compound, symmetry, system, method, remark, result
Zn₅SeS₄, I-4m2, "Al_{Zn}, site multiplicity 4, Wyckoff letter e, coordinates 0 0 0.4", r2SCAN with HSE06 band edges, -, E(+/0) - E_VBM 3.01 eV; E_CBM - E(+/0) 0.03 eV
SrCa5O6, C2/m, interstitial H, HSE, -, E(+/-) - E_VBM 3.64 eV; E_CBM - E(+/-) 1.55 eV
SnTe₃O₈, Ia-3, "V_{O}, 16c (0.17, 0.17, 0.17)", r2SCAN with HSE06 band edges, further charges may be stable, E(2+/0) - E_VBM 2.73 eV; E_CBM - E(2+/0) 1.92 eV
SI₂O₆, C2/c, "C_{O}, Wyckoff position 8f (0.02, 0.36, 0.15)", r2SCAN+rVV10 with HSE06 band edges, further charges may be stable, E(0/-) - E_VBM 1.54 eV; E_CBM - E(0/-) 1.54 eV; E(-/2-) - E_VBM 1.99 eV; E_CBM - E(-/2-) 1.09 eV
LiCaYBr₆, P-31c, Mg_{Y}, r2SCAN+rVV10 with HSE06 band edges, further charges may be stable, E(0/-) - E_VBM 1.48 eV; E_CBM - E(0/-) 3.74 eV
zircon-type ScVO₄, -, Mo_{V}, HSE, further charges may be stable, E(+/0) - E_VBM 3.90 eV; E_CBM - E(+/0) 0.34 eV
BaSb2O6, P-31m, interstitial H, DD-RSH-CAM, further charges may be stable, E(+/0) - E_VBM 6.19 eV; E_CBM - E(+/0) 0.61 eV; E(0/-) - E_VBM 6.65 eV
MgCd₂ZnSe₄, I-4, "Pr_{Cd}, 2c (0, 0.5, 0.25)", r2SCAN+rVV10 with HSE06 band edges, further charges may be stable; 4f levels left out, E(+/0) - E_VBM 2.20 eV; E_CBM - E(+/0) 0.03 eV
wurtzite AlN, P6₃mc, C_{N}–Li_{Al} center, HSE, C_N–Li_Al can rearrange into a lower defect, E(-/2-) - E_VBM 2.28 eV; E_CBM - E(-/2-) 3.32 eV; E(2-/3-) - E_VBM 4.02 eV; E_CBM - E(2-/3-) 1.57 eV
C₃H₃InO₆, P6₃, Sn_{In}, HSE, -, E(+/-) - E_VBM 3.85 eV; E_CBM - E(+/-) 2.96 eV
LaCuOSe, P4/nmm, interstitial H, r2SCAN with HSE06 band edges, further charges may be stable, E(+/-) - E_VBM 1.20 eV; E_CBM - E(+/-) 1.52 eV
RbYS2, R-3m, Zr on Y's site, DD-RSH-CAM, further charges may be stable, E(+/0) - E_VBM 3.22 eV; E_CBM - E(+/0) 0.85 eV; E(0/-) - E_VBM 4.03 eV; E_CBM - E(0/-) 0.04 eV
Cu2Ga2Se3S, C2, S vacancy, r2SCAN with HSE06 band edges, -, E(-/2-) - E_VBM 1.50 eV; E_CBM - E(-/2-) 0.04 eV
BaGaAlTe₄, P4/nbm, Si_{Al}, r2SCAN+rVV10 with HSE06 band edges, -, E(+/0) - E_VBM 1.46 eV; E_CBM - E(+/0) 0.21 eV
BaSi₄O₉, P321, Hᵢ, r2SCAN with HSE06 band edges, -, E(+/-) - E_VBM 4.19 eV; E_CBM - E(+/-) 2.26 eV
BiSnBS₄, P2₁, Hᵢ, HSE, -, E(+/-) - E_VBM 1.16 eV; E_CBM - E(+/-) 0.89 eV
zircon (ZrSiO₄), -, F_{O}–P_{Si} center, HSE, -, E(2+/0) - E_VBM 3.86 eV; E_CBM - E(2+/0) 2.60 eV
CuAuSe₄, P2₁/m, "Sb_{Se}, 4f site at (0.1, 0.5, 0.31)", r2SCAN with HSE06 band edges, -, E(0/-) - E_VBM 0.08 eV; E_CBM - E(0/-) 0.40 eV
Zn₄P₆ON₁₂, I-43m, F_{O}, HSE, -, E(+/-) - E_VBM 3.28 eV; E_CBM - E(+/-) 1.36 eV
CaWO4, I41/a, O vacancy, HSE, further charges may be stable, E(2+/+) - E_VBM 2.48 eV; E_CBM - E(2+/+) 3.20 eV; E(+/0) - E_VBM 3.62 eV; E_CBM - E(+/0) 2.06 eV
Cu₂HgGeSeS₃, Cm, V_{Cu}, r2SCAN with HSE06 band edges, -, E(0/-) - E_VBM 0.04 eV; E_CBM - E(0/-) 0.90 eV
Cd₃ZnTe₄, P-43m, Li_{Zn}, r2SCAN+rVV10 with HSE06 band edges, -, E(0/-) - E_VBM 0.08 eV; E_CBM - E(0/-) 1.63 eV
alpha-Al₂O₃, -, C_{Al}–Si_{Al} center, HSE, C_Al–Si_Al(-3) has rearranged away from the named sites; the host may rearrange around C_Al–Si_Al(-3); C_Al–Si_Al(-4) can rearrange into a lower defect; C_Al–Si_Al(-4) has rearranged away from the named sites; the host may rearrange around C_Al–Si_Al(-4); C_Al–Si_Al(-4) may not be converged, E(3-/4-) - E_VBM 7.06 eV; E_CBM - E(3-/4-) 1.05 eV
bixbyite In₂O₃, Ia-3, Al_{In}–C_{O} center, r²SCAN, Al_In–C_O(+6) may not be converged, E(6+/4+) - E_VBM 0.66 eV
BaGe₄O₉, P321, "V_{Ge}, 6g site at (0.15, 0.66, 0.59)", r2SCAN with HSE06 band edges, "The perfect crystal gains by a distortion that a defect or a carrier set off in another calculation, so it is probably unstable at 0 K, and these numbers are for the undistorted form", E(3-/4-) - E_VBM 3.69 eV; E_CBM - E(3-/4-) 1.51 eV
NbRhGe, F-43m, N on Ge's site, HSE, -, E(+/-) - E_VBM 0.94 eV; E_CBM - E(+/-) 0.40 eV; E(-/2-) - E_VBM 1.02 eV; E_CBM - E(-/2-) 0.32 eV; E(2-/3-) - E_VBM 1.11 eV; E_CBM - E(2-/3-) 0.24 eV
wurtzite GaN, P63mc, As on N's site next to Li on Ga's site, r²SCAN, As_N–Li_Ga can rearrange into a lower defect, E(+/0) - E_VBM 0.44 eV; E(0/-) - E_VBM 0.86 eV; E(-/2-) - E_VBM 1.69 eV
CoPSe, Pbca, Cl_{Se}, r2SCAN with HSE06 band edges, further charges may be stable, E(+/0) - E_VBM 1.43 eV; E_CBM - E(+/0) 0.04 eV
AgGaGeS4, I-4, Ge on Ga's site, HSE, further charges may be stable, E(+/-) - E_VBM 2.24 eV; E_CBM - E(+/-) 0.83 eV
Li₇TaO₆, R3, Oᵢ, r2SCAN with HSE06 band edges, -, E(2+/+) - E_VBM 0.78 eV; E_CBM - E(2+/+) 5.32 eV; E(+/0) - E_VBM 0.98 eV; E_CBM - E(+/0) 5.12 eV; E(0/-) - E_VBM 3.16 eV; E_CBM - E(0/-) 2.94 eV
In2GaF5, C2/c, Mg on Ga's site, DD-RSH-CAM, further charges may be stable, E(0/-) - E_VBM 0.98 eV; E_CBM - E(0/-) 2.68 eV
InAl₃N₄, Cm, "C_{N}, site 2a: 0.69 0 0.69", r2SCAN with HSE06 band edges, -, E(+/0) - E_VBM 0.49 eV; E_CBM - E(+/0) 3.01 eV; E(0/-) - E_VBM 1.25 eV; E_CBM - E(0/-) 2.26 eV